With PBEsol, we obtain for AlWO4 (space group C2/m) a unit cell volume (24 atoms) of 237.8 Å³.